compound	symmetry	theory	result
ZrIr2	I41/amd	r²SCAN	unit cell volume 388.6 Å³; number of formula units Z 8
rhombohedral HgSiO<sub>3</sub>	R-3	r2SCAN0	cell volume V (hexagonal axes) 1504 Å³; number of atoms in the cell 90; volume per atom 16.71 Å³
Y3NiAl4	Im-3m	LDA	cell volume (16 atoms) 318.6 Å³
orthorhombic RuAgCu<sub>2</sub>	Pmm2	PET-OMAD-S (machine-learned potential)	unit-cell volume (4 atoms) 53.35 Å³; volume per atom 13.34 Å³
C40 NbSi<sub>2</sub>	P6<sub>2</sub>22	HSE06+D3	conventional cell volume 124.3 Å³; number of formula units Z 3; volume per atom 13.81 Å³
monoclinic Li<sub>2</sub>HgSiS<sub>3</sub>Se	Cm	HSE06	cell volume V (Z = 2) 342.0 Å³
trigonal BaSrAu<sub>2</sub>Bi<sub>2</sub>	P-3m1	r2SCAN+rVV10	cell volume V 183.9 Å³; number of formula units Z 1
hexagonal Zr<sub>4</sub>InSnN<sub>2</sub>	P-6m2	HSE06	cell volume (Z = 1) 137.5 Å³